[r2SCAN+rVV10] KPb2Cl5 (P21/c) (remark: it relaxed far from the starting structure): volume of the conventional unit cell = 860.5 Å³, number of atoms in the cell = 32